Within DFT-r2SCAN, Ga₃Pt₄ScY₂ (space group P4̄m2) is found to have a CIE 1976 lightness of 75, an a* of -2, a CIE b* of 5 and a CIELAB chroma C* of 5.
Within DFT-r2SCAN, Sn₄Pt₂La₃ (space group C2/m) is found to have a CIE 1976 lightness of 75, an a* of 0.00, a CIE b* of 3 and a CIELAB chroma C* of 3.
IrPdPt (space group P3m1) was studied in DFT-r2SCAN, where its CIE 1976 lightness equals 90, its a* equals -1, its CIE b* equals 4 and its CIELAB chroma C* equals 4.
Al₄CuPd₃ (space group R3) was studied in DFT-r2SCAN, where its CIE 1976 lightness equals 74, its a* equals 3, its CIE b* equals -7 and its CIELAB chroma C* equals 8.
Within DFT-r2SCAN, CoNiCuGe (space group F-43m) is found to have a CIE 1976 lightness of 78, an a* of -3, a CIE b* of 12 and a CIELAB chroma C* of 12.
Within r²SCAN+rVV10, ScTa2S6 (space group C2/m) is found to have a CIE 1976 lightness of 67, an a* of -3, a CIE b* of 3 and a CIELAB chroma C* of 5.
Within DFT-r2SCAN, Ti3Nb2Mo3 (space group Immm) is found to have a CIE 1976 lightness of 82, an a* of 0.00, a CIE b* of 4 and a CIELAB chroma C* of 4.
Within DFT-r2SCAN, SrZn2GeSi (space group I4mm) is found to have a CIE 1976 lightness of 76, an a* of 3, a CIE b* of -5 and a CIELAB chroma C* of 6.
Al₅PtSc (space group P4/mmm) was studied in DFT-r2SCAN, where its CIE 1976 lightness equals 80, its a* equals -4, its CIE b* equals 1 and its CIELAB chroma C* equals 4.
Within DFT-r2SCAN, AlNiCu₂ (space group Pmmn) is found to have a CIE 1976 lightness of 82, an a* of 2, a CIE b* of 6 and a CIELAB chroma C* of 6.
La₄Si₂Sb (space group I4̄2d) was studied in DFT-r2SCAN, where its CIE 1976 lightness equals 70, its a* equals 1, its CIE b* equals -3 and its CIELAB chroma C* equals 3.
CuPdS2 (space group Pmna) was studied in DFT-r2SCAN, where its CIE 1976 lightness equals 68, its a* equals -1, its CIE b* equals 2 and its CIELAB chroma C* equals 3.